Hf7N8 (space group R-3m) was studied in DFT-r2SCAN, where its magnetic moment per formula unit equals 0.00 μB.

ZnNi2Br6 (space group P-31m) was studied in r2SCAN+rVV10 (remark: another spin order may be lower), where its total spin moment per formula unit equals 4.00 μB.

Within DFT-r2SCAN, Li3Ga2 (space group R-3m) is found to have a total magnetic moment of 0.00 μB/formula unit.

Within revTPSS, FePdAs (space group P4/nmm) is found to have a total magnetic moment of 2.43 μB/formula unit.

Ni17S18 (space group R-3m) was studied in DFT-r2SCAN, where its total spin moment equals 1.55 μB per formula unit.

Zr8C2N3 (space group C2/m) was studied in DFT-r2SCAN, where its total spin moment per formula unit equals 0.00 μB.

Within PBE+U, Sr2TiMnO6 (space group P4/mmm) (remark: not the ground state) is found to have a net moment of 3.04 μB/formula unit.

BaFe2Ta2O9 (space group I4/mmm) was studied in DFT-r2SCAN, where its net moment equals 0.00 μB/formula unit.